DFT results

- TlSe-type thallium monosulfide: r2SCAN+rVV10 unit cell volume (16 atoms) 412.8 Å³
- orthorhombic WNb in Cmme: GGA-PBEsol unit cell volume (Z = 4) 131.8 Å³, volume per atom 16.47 Å³
- PdNiCuSi in I-4m2: MACE-MPA-0 (machine-learned potential) unit cell volume 98.68 Å³, number of atoms in the cell 8, volume per atom 12.34 Å³
- rock-salt SnAs in Fm-3m: PW91 unit cell volume (8 atoms) 196.2 Å³
- tetragonal CoFeSn2Zr2 in P42_12: PET-OMat-S (machine-learned potential) unit cell volume 217.9 Å³, number of formula units Z 2
- hexagonal AlNaAsH in P6_3mc: r2SCAN+D3(BJ) unit cell volume 145.2 Å³, number of formula units Z 2
- monoclinic Al6Co5Pd in C2/m: MACE-MPA-0 (machine-learned potential) unit cell volume (24 atoms) 289.8 Å³
- rhombohedral Cu3VZr2 in R-3m: HSE unit cell volume (hexagonal axes, Z = 3) 291.6 Å³, volume per atom 16.20 Å³
- Ta8NiSi3 in P422: r²SCAN unit cell volume 190.7 Å³, number of atoms in the cell 12
- BP in P-6m2: rVV10 unit cell volume 66.28 Å³, number of formula units Z 2, volume per atom 16.57 Å³
- cubic InCu3 in Pm-3m: MACE-MPA-0 (machine-learned potential) unit cell volume (Z = 1) 57.64 Å³
- rhombohedral NiCoLa2S6 in R-3: r²SCAN unit cell volume (hexagonal axes, Z = 3) 562.3 Å³
- anatase-type zirconia: SevenNet-0 (machine-learned potential) unit cell volume (12 atoms) 179.0 Å³
- Mn3In in I4/mmm: r²SCAN unit cell volume 133.3 Å³, number of atoms in the cell 8, volume per atom 16.66 Å³
- orthorhombic Ga4CuIrBa2 in Amm2: r²SCAN unit cell volume 369.0 Å³, number of formula units Z 2
- tetragonal SnZnAgTi in P4mm: HSE unit cell volume 72.40 Å³, number of formula units Z 1
- cubic ordered CdTe0.75S0.25 in P-43m: Stillinger-Weber (force field) unit cell volume (8 atoms) 252.1 Å³, volume per atom 31.52 Å³
- monoclinic Al4Ni3O9 in C2/m: r²SCAN unit cell volume (64 atoms) 599.7 Å³
- Cd3Mn2SeTe4 in I-4m2: r2SCAN+rVV10 (remark: not the ground state) unit cell volume (20 atoms) 639.0 Å³
- monoclinic BiLuAgLiTe4 in P2/m: r²SCAN unit cell volume 232.7 Å³, number of formula units Z 1
- rhombohedral Zn3CdS3Se in R3m: PET-OMat-S (machine-learned potential) unit cell volume (hexagonal axes) 538.3 Å³, number of formula units Z 3
- K3V3O8 in P-3m1: r2SCAN+U unit cell volume (14 atoms) 203.3 Å³, volume per atom 14.52 Å³
- tetragonal V2Sr3O5Br2 in I4/mmm: GGA-PBEsol unit cell volume 392.6 Å³, number of atoms in the cell 24, volume per atom 16.36 Å³
- tetragonal Ni6Fe6CoMn3 in I4mm: r²SCAN unit cell volume 374.7 Å³, number of formula units Z 2, volume per atom 11.71 Å³